Calculated properties

Task: estimate the r2SCAN+rVV10 result for BaAu2SiSe4 (space group I222, no. 23).
Answer: E_form -0.8 eV/atom

Task: estimate the r2SCAN+U result for TlZnMoF6 (space group Imma, no. 74).
Answer: E_form -2.5 eV/atom

Q: What does DFT (r2SCAN) give for Mg16CuAl12 (space group Cm, no. 8)?
A: The E_form is 0.0 eV/atom.

Task: estimate the DFT (r2SCAN) result for Ti13In3 (space group Amm2).
Answer: E_form -0.1 eV/atom

Q: What does r2SCAN+rVV10 give for Ga4PAsSb2 (space group Amm2, no. 38) (remark: doubtful: it includes the strain energy of another functional's geometry)?
A: The E_form is -0.3 eV/atom.

Q: What does hybrid DFT (HSE06) give for YAuInAl4 (space group P4/mmm, no. 123) (remark: doubtful: it includes the strain energy of another functional's geometry)?
A: The E_form is -0.4 eV/atom.

Q: What does r2SCAN+rVV10 give for Li4P2O8·4H2O (space group P2_1/c, no. 14)?
A: The E_form is -1.7 eV/atom.

Q: What does PET-OMAD-S (machine-learned potential) give for Hf4Os2Al3In3 (space group P-3m1, no. 164) (periodic 2/2 multilayer)?
A: The E_form is -0.3 eV/atom.

Q: What does DFT-PBEsol give for ZrNbAs (space group I4/mmm, no. 139)?
A: The E_form is -0.9 eV/atom.

Task: estimate the r2SCAN+SOC result for YAu4 (space group C2/m, no. 12) (remark: doubtful: it includes the strain energy of another functional's geometry).
Answer: E_form -0.6 eV/atom

Task: estimate the r2SCAN+rVV10 result for Ba6Se5S (space group C2/m).
Answer: E_form -2.4 eV/atom

Task: estimate the DFT (r2SCAN) result for a statistically disordered mixed crystal of Rh0.5Co1.5MnGe (space group Fm-3m, no. 225).
Answer: E_form -0.3 eV/atom

Q: What does DFT (r2SCAN) give for LiPdGa (space group P-3m1, no. 164)?
A: The E_form is -0.6 eV/atom.

Q: What does DFT (r2SCAN) give for Ho2Co3Ga9 (space group Cmcm)?
A: The E_form is -0.5 eV/atom.

Q: What does SevenNet-0 (machine-learned potential) give for In5AlP3Sb3 (space group P3m1, no. 156)?
A: The E_form is -0.2 eV/atom.

Q: What does r2SCAN0 give for SrSn2Se4 (space group Fdd2, no. 43) (remark: it relaxed far from the starting structure)?
A: The E_form is -1.0 eV/atom.